Within MS2, rhombohedral ScKSe2 in R3m is found to have a calculated band gap of 1.99 eV.

orthorhombic AgIn5 in Cmmm was studied in r2SCAN (remark: elastically unstable), where its elastic constant (C11) equals 55.6 GPa, its elastic constant (C12) equals 44.0 GPa, its elastic constant (C13) equals 45.1 GPa, its elastic constant (C22) equals 54.3 GPa, its elastic constant (C23) equals 45.3 GPa and its elastic constant (C33) equals 54.4 GPa.

Cs3MnO4 in Pnma was studied in r2SCAN+U, where its shear modulus equals 12 GPa and its Young's modulus equals 33 GPa.

Rb3V5O14 in P31m was studied in r2SCANh, where its calculated band gap equals 3.26 eV.

Within vdW-DF2, tetragonal FePtZnCu in I-4m2 is found to have a density of states within about 0.2 eV of the Fermi level of 0.529 states/eV per atom, a mean Fermi velocity of 3.961 10⁵ m/s, a spin polarisation near the Fermi level of -35.77 % and a largest spin moment on one atom of 2.759 μB.

Ag2O3 in Fdd2 (+3% uniaxial strain along [001]) was studied in PBEsol (remark: without LO-TO splitting), where its highest zone-center phonon equals 576 cm⁻¹.

hexagonal ThPdPH in P-6m2 was studied in r2SCAN, where its calculated band gap with spin-orbit coupling equals 0.00 eV.

rhombohedral KAsF6(10-10) surface in R-3m (terminated by F (out of 3 F), with 2 F (out of 3 F) and KAs beneath) was studied in r2SCAN, where its filled surface states above valence top equals 0.14 eV and its tensile surface stress averaged over directions equals 0.2 N/m.